DFT results

DFT (r2SCAN) run on cubic PtZrCa in F4̄3m finished: smallest principal plasma frequency ħω_p = 4.17 eV, fraction of incident solar radiation absorbed by a flat surface = 46 %, plasmonic figure of merit −ε′/ε″ at 633 nm = 0.58, optical reflectivity at a wavelength of 633 nm = 62 %, luminous transmittance in daylight (10 nm film) = 40 %
DFT (PBEsol) run on LiMoO3 in Imm2, wavelength: 633, thickness: 10 finished: smallest principal plasma frequency ħω_p = 4.78 eV, second-highest principal plasma energy divided by the highest = 1, energy width of the hyperbolic regime = 0.00 eV
DFT (r2SCAN) run on tetragonal SrNaSbI₂ in P4/nmm finished: smallest principal plasma frequency ħω_p = 0.01 eV, fraction of incident solar radiation absorbed by a flat surface = 54 %, plasmonic figure of merit −ε′/ε″ at 1064 nm = 2.83, optical reflectivity at a wavelength of 1064 nm = 64 %, reflectance contrast between polarisations at 1064 nm = 71 points
DFT (r2SCAN) run on K2Au in Cmcm finished: smallest principal plasma frequency ħω_p = 1.66 eV, fraction of incident solar radiation absorbed by a flat surface = 65 %, luminous transmittance in daylight (200 nm film) = 15 %, second-highest principal plasma energy divided by the highest = 0.87